Calculated properties

crystal	space group	theory	result
Nb2Ge	P4/nmm	DFT-r2SCAN	energy above hull 83 meV/atom; cohesive energy 6.01 eV/atom; states at Fermi level 0.52 per eV per atom; unenhanced Sommerfeld coefficient 3.69 mJ/(mol K²); density 8.32 g/cm³
TaRhCu2	I-4m2	DFT-r2SCAN	energy above hull 64 meV/atom; cohesive energy 5.50 eV/atom; states at Fermi level 0.51 per eV per atom; unenhanced Sommerfeld coefficient 4.84 mJ/(mol K²); density 12.59 g/cm³; formation energy with spin-orbit coupling -0.208 eV/atom
ScZrCo	#8	DFT-r2SCAN	energy above hull 78 meV/atom; cohesive energy 4.97 eV/atom; states at Fermi level 0.74 per eV per atom; unenhanced Sommerfeld coefficient 5.22 mJ/(mol K²); density 5.70 g/cm³
Sc6PTe5	#12	DFT-r2SCAN	energy above hull 13 meV/atom; cohesive energy 4.66 eV/atom; states at Fermi level 0.54 per eV per atom; unenhanced Sommerfeld coefficient 15.2 mJ/(mol K²); density 5.29 g/cm³; formation energy with spin-orbit coupling -1.412 eV/atom